Simulation summary

With DFT (r2SCAN), we obtain for La2H4S in R-3m a vibrational free energy (50 K) of 105 meV/atom, a vibrational free energy (100 K) of 104 meV/atom, a vibrational free energy (200 K) of 95 meV/atom, a vibrational free energy (298 K) of 80 meV/atom, a vibrational free energy (600 K) of 8 meV/atom and a vibrational free energy (1000 K) of -138 meV/atom.
With DFT (r2SCAN), we obtain for the (041) surface plane of barium palladium antimonide BaPd4Sb3 in Cmcm, #63 a surface energy of 0.59 J/m2.
Calculations on Cu3(TeO3)2Br2 in C2/m, #12 with r²SCAN+rVV10 yield an elastic constant (C44) of 0.8 GPa, an elastic constant (C55) of 23.8 GPa, an elastic constant (C66) of 25.5 GPa, an elastic constant (C15) of -11.2 GPa, an elastic constant (C25) of -8.6 GPa and an elastic constant (C35) of -11.4 GPa.
With Meep, on r²SCAN+rVV10, we obtain for the lanthanum platinum telluride La4Pt3Te in Cmcm, #63 a wire-grid extinction ratio at 365 nm of 27.9 dB and a wire-grid transmittance at 365 nm of 65 %.
With DFT (r2SCAN), we obtain for pyrochlore Eu2Ir2O7 a mean Bader charge (Eu) of 2.01 e, a mean Bader charge (Ir) of 1.86 e and a mean Bader charge (O) of -1.10 e.
With HSE06 with spin–orbit coupling, we obtain for electrons in CaB2C2 in I4/mcm, #140 a highest power factor over relaxation time (with a coefficient of at least 100 microvolt per K, 600 K) of 28 ×10¹⁰ W/(m K² s).
With hybrid DFT (HSE06), we obtain for Lu3TaV7SiO24 in P1 a volume of 11.6 Å³/atom.
Calculations on Y6SeO12 in R-3, #148 (at 300 K) with DFT (r2SCAN) yield a frequency below which heat is carried (50%) of 72 cm-1 and a frequency below which heat is carried (90%) of 163 cm-1.